Simulation summary

The 193Ir Mössbauer spectrum of orthorhombic Al<sub>3</sub>Ir<sub>2</sub>NiZrHf<sub>2</sub> (Amm2) was studied in DFT (r2SCAN), where its isomer shift (IS) at the Ir site relative to Ir metal equals 1.90 mm/s.
hexagonal VAs (P-6m2) was studied in DFT (r2SCAN), where its imaginary part of the dielectric constant due to interband transitions at 3 eV equals 7.4 and its imaginary part of the dielectric constant due to interband transitions at 5 eV equals 15.
Within DFT (r2SCAN), the (001) surface plane of monoclinic Rh<sub>2</sub>NiSe<sub>4</sub> (C2/m) (outermost layer a half layer of Se, subsurface a half layer of Ni, a half layer of Se and Rh) is found to have a work function of 5.15 eV.
TiS<sub>2</sub> (0001) [P-3m1]/SnS (100) [Pnma] was studied in r²SCAN+rVV10, where its ideal work of separation (W<sub>sep</sub>) equals 0.444 J/m2, its shortest nearest-neighbor distance across the interface equals 3.17 Å and its dipole potential step across the interface equals 1.34 eV.
triclinic NaEu(C<sub>2</sub>O<sub>4</sub>)(SO<sub>3</sub>)·3H<sub>2</sub>O (P-1) was studied in r²SCAN+rVV10, where its formation energy from the elements equals -1.54 eV atom⁻¹.
Within DFT (r2SCAN), rhombohedral InRh<sub>3</sub>La<sub>2</sub> (R-3m) is found to have a principal component of the electric field gradient at the lanthanum site of 6.30 ×10²¹ V/m², a La-site field-gradient asymmetry parameter of 0.00, an unsigned quadrupole coupling constant (QCC) of La of 31.4 MHz, a maximum lanthanum nuclear quadrupole resonance (NQR) frequency of 6.73 MHz, a principal component of the electric field gradient at the rhodium site of 12.4 ×10²¹ V/m² and a Rh-site field-gradient asymmetry parameter of 0.57.
Within PBEsol+SOC, orthorhombic HgMn<sub>3</sub>S<sub>3</sub>Te (Pmm2) (remark: not the ground state) is found to have a density of electronic states g(E) within roughly 0.2 eV on either side of the Fermi level of 0.262 states/eV per atom, a maximum local spin moment of 4.351 Bohr magnetons and a highest atom-resolved orbital moment m<sub>L</sub> in absolute value of 0.018 Bohr magnetons.
rhombohedral Ir<sub>3</sub>Sc<sub>2</sub>Ge (R-3m) was studied in DFT (r2SCAN), where its reflectance (λ = 450 nm) equals 54 %, its reflectance (λ = 550 nm) equals 59 %, its reflectance (λ = 633 nm) equals 58 % and its reflectance (λ = 650 nm) equals 60 %.